First-principles data

Task: estimate the HSE06 result for Cu₂P₂O₇ (P2₁/c).
Answer: net spin moment 0.2 μ_B/atom

Q: What does LDA give for Hf at the Ba position (Hf_Ba) (4-fold site) in palmierite-type Ba₃Nb₂O₈ (1/6 substitution) (remark: doubtful: the moment doesn't fit the electron count, so bands are partly filled on this k-mesh)?
A: The total spin magnetic moment of the cell is 1.001 μ_B and the largest local magnetic moment (spin contribution) is 0.627 μ_B.

Task: estimate the BLYP result for Se at the Br position (Se_Br) (2-fold site) in TlPbBr₃ (Cmcm) (1/18 substitution) (remark: doubtful: it includes the strain energy of another functional's geometry).
Answer: substitution energy E_sub 2.0 eV

Q: What does HSE06 give for BaFe4O7 (P63/m)?
A: The magnitude of the largest Fe magnetic moment within atomic spheres is 4.00 μ_B.

Task: estimate the r²SCAN result for P at an interstitial site (Pᵢ) in Ti₂InN MAX phase.
Answer: ΔM_tot of the cell on adding one P atom 0.00 μ_B

Q: What does r²SCAN give for Hf₂Co₂Si (Cmmm)?
A: The 44 component of the elastic stiffness tensor in Voigt notation is 36.4 GPa, the 55 component of the elastic stiffness tensor in Voigt notation is 74.7 GPa and the 66 component of the elastic stiffness tensor in Voigt notation is 75.3 GPa.

Task: estimate the HSE06 result for BaZnGa₂Al (I4̄m2) (ε = +2% along [001], all other strain components zero).
Answer: lowest zone-centre optic mode frequency (negative when imaginary) 78.45 cm^-1

Task: estimate the r2SCAN+rVV10 result for BaAgBi (P6̄m2).
Answer: interband ε_2 at 0.5 eV 1.4, interband ε_2 at 0.75 eV 6.4, interband ε_2 at 1 eV 6.4, interband ε_2 at 1.25 eV 6.3, interband ε_2 at 1.5 eV 6.8 and interband ε_2 at 2 eV 28

Q: What does G0W0 with the Bethe-Salpeter equation (from r2SCAN) give for Y2Te5O13 (P-1)?
A: The theoretical E_g^opt (G0W0+BSE) is 4.31 eV, the energy of the lowest-lying direct excitonic state at the G₀W₀+BSE level is 4.37 eV and the theoretical exciton binding energy included in the optical gap is 0.62 eV.

Q: What does HSE06 give for Sn in place of Ge at the interface of GeO2 on Ge(001) (1.55×10¹⁴ per cm²) (remark: energies inside the oxide are probably several eV too high; an idealized interface; this method failed its lab check)?
A: The ΔE vs. main interface site (Ge site, Ge interior) is 0.07 eV, the E_rel (substitutional, Ge atomic layer 3, main interface site = 0) is 0.00 eV, the E(Ge site, 2nd atomic layer of Ge) − E(main interface site) is 0.12 eV and the energy difference ΔE (Ge site in the bulk-like region of GeO₂ minus main interfacial site) is 0.76 eV.

Task: estimate the r²SCAN result for Y₃Ni₄Si₄ (Immm).
Answer: volume per atom 16 Å³/atom

Task: estimate the HSE06 result for C28H26N4O10S2 (P-1).
Answer: theoretical E_g^dir 2.63 eV and theoretical band-gap energy (incl. SOC) 2.63 eV